Calculated properties

## MgVO₂ (magnesium vanadium oxide) in R3̄m, temperature: 300
DFT-HSE06 results
four-phonon scattering fraction for heat-carrying phonons at 300 K (BTE, HSE06): 8.3 %
phonon MFP at 50% of cumulative κL at 300 K from the HSE06 Boltzmann transport equation: 35.4 nm
HSE06 isotope effect P = κ_pure/κ_nat − 1 on the lattice thermal conductivity at 300 K: 4.7 %